crystal & symmetry & method & result \\
\hline
SnTi$_{3}$O$_{8}$ & P2, monoclinic & PBEsol & total magnetic moment per formula unit 0.00 μB \\
K2MgF4 & Fd-3m & r2SCAN & total spin moment 0.00 μB/formula unit \\
Mg5HgGa3Al & R3m & PBE & total magnetization 0.00 μB per formula unit \\
MgMn4O8 & R-3m & r²SCAN+U & total magnetization 0.00 μB per formula unit \\